Computed values

formula  symmetry  theory  result
Tutton salt Tl2Mn(SO4)2·6H2O  -  r²SCAN+U+rVV10  vibrational contribution to the free energy at 50 K 168 meV per atom; vibrational contribution to the free energy at 100 K 165 meV per atom; vibrational contribution to the free energy at 200 K 155 meV per atom; vibrational contribution to the free energy at 298 K 139 meV per atom; vibrational contribution to the free energy at 600 K 65 meV per atom; vibrational contribution to the free energy at 1000 K -77 meV per atom
NaNbO3  R3c  r²SCAN  vibrational contribution to the free energy at 50 K 63 meV per atom; vibrational contribution to the free energy at 100 K 61 meV per atom; vibrational contribution to the free energy at 200 K 52 meV per atom; vibrational contribution to the free energy at 298 K 34 meV per atom; vibrational contribution to the free energy at 600 K -56 meV per atom; vibrational contribution to the free energy at 1000 K -231 meV per atom
columbite MnNb2O6  -  r²SCAN+U  vibrational contribution to the free energy at 50 K 68 meV per atom; vibrational contribution to the free energy at 100 K 67 meV per atom; vibrational contribution to the free energy at 200 K 59 meV per atom; vibrational contribution to the free energy at 298 K 43 meV per atom; vibrational contribution to the free energy at 600 K -40 meV per atom; vibrational contribution to the free energy at 1000 K -205 meV per atom
BaMnO2Se  Cmcm  r²SCAN  vibrational contribution to the free energy at 50 K 50 meV per atom; vibrational contribution to the free energy at 100 K 46 meV per atom; vibrational contribution to the free energy at 200 K 30 meV per atom; vibrational contribution to the free energy at 298 K 5 meV per atom; vibrational contribution to the free energy at 600 K -109 meV per atom; vibrational contribution to the free energy at 1000 K -319 meV per atom
Ca3GeO4Cl2  Pnma  r²SCAN  vibrational contribution to the free energy at 50 K 54 meV per atom; vibrational contribution to the free energy at 100 K 51 meV per atom; vibrational contribution to the free energy at 200 K 39 meV per atom; vibrational contribution to the free energy at 298 K 17 meV per atom; vibrational contribution to the free energy at 600 K -88 meV per atom; vibrational contribution to the free energy at 1000 K -283 meV per atom
Ca6GaN5  P6_3/mcm, hexagonal  r²SCAN  vibrational contribution to the free energy at 50 K 53 meV per atom; vibrational contribution to the free energy at 100 K 52 meV per atom; vibrational contribution to the free energy at 200 K 41 meV per atom; vibrational contribution to the free energy at 298 K 22 meV per atom; vibrational contribution to the free energy at 600 K -77 meV per atom; vibrational contribution to the free energy at 1000 K -264 meV per atom
Ba3HoRu2O9  P6_3/mmc, hexagonal  r²SCAN  vibrational contribution to the free energy at 50 K 54 meV per atom; vibrational contribution to the free energy at 100 K 52 meV per atom; vibrational contribution to the free energy at 200 K 38 meV per atom; vibrational contribution to the free energy at 298 K 17 meV per atom; vibrational contribution to the free energy at 600 K -88 meV per atom; vibrational contribution to the free energy at 1000 K -284 meV per atom
LuCu2Si2  I4/mmm, tetragonal  r²SCAN  vibrational contribution to the free energy at 50 K 40 meV per atom; vibrational contribution to the free energy at 100 K 37 meV per atom; vibrational contribution to the free energy at 200 K 21 meV per atom; vibrational contribution to the free energy at 298 K -5 meV per atom; vibrational contribution to the free energy at 600 K -125 meV per atom; vibrational contribution to the free energy at 1000 K -343 meV per atom
Sn3TeSe8  R-3m, rhombohedral  r²SCAN+rVV10  vibrational contribution to the free energy at 50 K 23 meV per atom; vibrational contribution to the free energy at 100 K 18 meV per atom; vibrational contribution to the free energy at 200 K -7 meV per atom; vibrational contribution to the free energy at 298 K -43 meV per atom; vibrational contribution to the free energy at 600 K -197 meV per atom; vibrational contribution to the free energy at 1000 K -461 meV per atom
SbBO3  P2_1/c, monoclinic  r²SCAN+rVV10  vibrational contribution to the free energy at 50 K 92 meV per atom; vibrational contribution to the free energy at 100 K 90 meV per atom; vibrational contribution to the free energy at 200 K 80 meV per atom; vibrational contribution to the free energy at 298 K 64 meV per atom; vibrational contribution to the free energy at 600 K -17 meV per atom; vibrational contribution to the free energy at 1000 K -176 meV per atom
B4TeO8  C2/c, monoclinic  r²SCAN  vibrational contribution to the free energy at 50 K 118 meV per atom; vibrational contribution to the free energy at 100 K 118 meV per atom; vibrational contribution to the free energy at 200 K 114 meV per atom; vibrational contribution to the free energy at 298 K 106 meV per atom; vibrational contribution to the free energy at 600 K 55 meV per atom; vibrational contribution to the free energy at 1000 K -60 meV per atom
Zr2Ga  I4/mcm, tetragonal  r²SCAN  vibrational contribution to the free energy at 50 K 28 meV per atom; vibrational contribution to the free energy at 100 K 24 meV per atom; vibrational contribution to the free energy at 200 K 4 meV per atom; vibrational contribution to the free energy at 298 K -27 meV per atom; vibrational contribution to the free energy at 600 K -165 meV per atom; vibrational contribution to the free energy at 1000 K -409 meV per atom
RbGaH2  Pnma, orthorhombic  r²SCAN  vibrational contribution to the free energy at 50 K 95 meV per atom; vibrational contribution to the free energy at 100 K 90 meV per atom; vibrational contribution to the free energy at 200 K 75 meV per atom; vibrational contribution to the free energy at 298 K 52 meV per atom; vibrational contribution to the free energy at 600 K -50 meV per atom; vibrational contribution to the free energy at 1000 K -234 meV per atom
LiTlO2  I4_1/amd, tetragonal  r²SCAN  vibrational contribution to the free energy at 50 K 43 meV per atom; vibrational contribution to the free energy at 100 K 39 meV per atom; vibrational contribution to the free energy at 200 K 23 meV per atom; vibrational contribution to the free energy at 600 K -124 meV per atom; vibrational contribution to the free energy at 1000 K -342 meV per atom
K2LiMnO4  C2/m, monoclinic  r²SCAN+U  vibrational contribution to the free energy at 50 K 60 meV per atom; vibrational contribution to the free energy at 100 K 58 meV per atom; vibrational contribution to the free energy at 200 K 45 meV per atom; vibrational contribution to the free energy at 298 K 24 meV per atom; vibrational contribution to the free energy at 600 K -78 meV per atom; vibrational contribution to the free energy at 1000 K -268 meV per atom
Nd3MnGaS7  P6_3, hexagonal  r²SCAN  vibrational contribution to the free energy at 50 K 35 meV per atom; vibrational contribution to the free energy at 100 K 31 meV per atom; vibrational contribution to the free energy at 200 K 14 meV per atom; vibrational contribution to the free energy at 298 K -14 meV per atom; vibrational contribution to the free energy at 600 K -141 meV per atom; vibrational contribution to the free energy at 1000 K -369 meV per atom
CsCl-type CoGa  -  r²SCAN  vibrational contribution to the free energy at 50 K 36 meV per atom; vibrational contribution to the free energy at 100 K 34 meV per atom; vibrational contribution to the free energy at 200 K 19 meV per atom; vibrational contribution to the free energy at 298 K -6 meV per atom; vibrational contribution to the free energy at 600 K -124 meV per atom; vibrational contribution to the free energy at 1000 K -341 meV per atom
Ga4SnO7  Pmn2_1, orthorhombic  r²SCAN  vibrational contribution to the free energy at 50 K 67 meV per atom; vibrational contribution to the free energy at 100 K 65 meV per atom; vibrational contribution to the free energy at 200 K 53 meV per atom; vibrational contribution to the free energy at 298 K 35 meV per atom; vibrational contribution to the free energy at 600 K -58 meV per atom; vibrational contribution to the free energy at 1000 K -236 meV per atom
CsNdS2  R-3m, rhombohedral  r²SCAN+rVV10  vibrational contribution to the free energy at 50 K 26 meV per atom; vibrational contribution to the free energy at 100 K 21 meV per atom; vibrational contribution to the free energy at 200 K -3 meV per atom; vibrational contribution to the free energy at 298 K -38 meV per atom; vibrational contribution to the free energy at 600 K -187 meV per atom; vibrational contribution to the free energy at 1000 K -445 meV per atom
AgZnAsO4  I-4, tetragonal  r²SCAN  vibrational contribution to the free energy at 50 K 62 meV per atom; vibrational contribution to the free energy at 100 K 59 meV per atom; vibrational contribution to the free energy at 200 K 43 meV per atom; vibrational contribution to the free energy at 298 K 20 meV per atom; vibrational contribution to the free energy at 600 K -87 meV per atom; vibrational contribution to the free energy at 1000 K -285 meV per atom
AlPTe4  P-42c, tetragonal  r²SCAN+rVV10  vibrational contribution to the free energy at 50 K 27 meV per atom; vibrational contribution to the free energy at 100 K 20 meV per atom; vibrational contribution to the free energy at 200 K -7 meV per atom; vibrational contribution to the free energy at 298 K -45 meV per atom; vibrational contribution to the free energy at 600 K -203 meV per atom; vibrational contribution to the free energy at 1000 K -471 meV per atom
Sr2Bi2O2Te3  C2/m, monoclinic  r²SCAN+rVV10  vibrational contribution to the free energy at 50 K 27 meV per atom; vibrational contribution to the free energy at 100 K 20 meV per atom; vibrational contribution to the free energy at 200 K -6 meV per atom; vibrational contribution to the free energy at 298 K -43 meV per atom; vibrational contribution to the free energy at 600 K -198 meV per atom; vibrational contribution to the free energy at 1000 K -464 meV per atom
VCl3  P-1, triclinic  r²SCAN+U+rVV10  vibrational contribution to the free energy at 50 K 38 meV per atom; vibrational contribution to the free energy at 100 K 35 meV per atom; vibrational contribution to the free energy at 200 K 19 meV per atom; vibrational contribution to the free energy at 298 K -8 meV per atom; vibrational contribution to the free energy at 600 K -129 meV per atom; vibrational contribution to the free energy at 1000 K -350 meV per atom
Pd2In  Pnma, orthorhombic  r²SCAN  vibrational contribution to the free energy at 50 K 22 meV per atom; vibrational contribution to the free energy at 100 K 17 meV per atom; vibrational contribution to the free energy at 200 K -8 meV per atom; vibrational contribution to the free energy at 298 K -44 meV per atom; vibrational contribution to the free energy at 600 K -199 meV per atom; vibrational contribution to the free energy at 1000 K -465 meV per atom
BaCa2Si3O9  P-1, triclinic  r²SCAN  vibrational contribution to the free energy at 50 K 82 meV per atom; vibrational contribution to the free energy at 100 K 81 meV per atom; vibrational contribution to the free energy at 200 K 73 meV per atom; vibrational contribution to the free energy at 298 K 57 meV per atom; vibrational contribution to the free energy at 600 K -22 meV per atom; vibrational contribution to the free energy at 1000 K -179 meV per atom
scheelite LiYF4  -  r²SCAN  vibrational contribution to the free energy at 50 K 54 meV per atom; vibrational contribution to the free energy at 100 K 53 meV per atom; vibrational contribution to the free energy at 200 K 43 meV per atom; vibrational contribution to the free energy at 298 K 25 meV per atom; vibrational contribution to the free energy at 600 K -70 meV per atom; vibrational contribution to the free energy at 1000 K -252 meV per atom
Sn5O2(PO4)2  P-1  r²SCAN  vibrational contribution to the free energy at 50 K 71 meV per atom; vibrational contribution to the free energy at 100 K 67 meV per atom; vibrational contribution to the free energy at 200 K 54 meV per atom; vibrational contribution to the free energy at 298 K 32 meV per atom; vibrational contribution to the free energy at 600 K -67 meV per atom; vibrational contribution to the free energy at 1000 K -254 meV per atom
GeS2  P42/nmc  r²SCAN+rVV10  vibrational contribution to the free energy at 50 K 44 meV per atom; vibrational contribution to the free energy at 100 K 41 meV per atom; vibrational contribution to the free energy at 200 K 27 meV per atom; vibrational contribution to the free energy at 298 K 3 meV per atom; vibrational contribution to the free energy at 600 K -110 meV per atom; vibrational contribution to the free energy at 1000 K -318 meV per atom
LiSrFeF6  P2_1/c, monoclinic  r²SCAN+U  vibrational contribution to the free energy at 50 K 50 meV per atom; vibrational contribution to the free energy at 100 K 48 meV per atom; vibrational contribution to the free energy at 200 K 36 meV per atom; vibrational contribution to the free energy at 298 K 15 meV per atom; vibrational contribution to the free energy at 600 K -89 meV per atom; vibrational contribution to the free energy at 1000 K -285 meV per atom
half-Heusler ThNiSn  -  r²SCAN  vibrational contribution to the free energy at 50 K 22 meV per atom; vibrational contribution to the free energy at 100 K 17 meV per atom; vibrational contribution to the free energy at 200 K -8 meV per atom; vibrational contribution to the free energy at 298 K -44 meV per atom; vibrational contribution to the free energy at 600 K -199 meV per atom; vibrational contribution to the free energy at 1000 K -464 meV per atom
CaMg2N2  P-3m1  r²SCAN  vibrational contribution to the free energy at 50 K 65 meV per atom; vibrational contribution to the free energy at 100 K 64 meV per atom; vibrational contribution to the free energy at 200 K 58 meV per atom; vibrational contribution to the free energy at 298 K 43 meV per atom; vibrational contribution to the free energy at 600 K -36 meV per atom; vibrational contribution to the free energy at 1000 K -198 meV per atom
C2H10CdCl4N2  P2_1/c, monoclinic  r²SCAN+rVV10  vibrational contribution to the free energy at 50 K 206 meV per atom; vibrational contribution to the free energy at 100 K 204 meV per atom; vibrational contribution to the free energy at 200 K 195 meV per atom; vibrational contribution to the free energy at 298 K 180 meV per atom; vibrational contribution to the free energy at 600 K 114 meV per atom; vibrational contribution to the free energy at 1000 K -11 meV per atom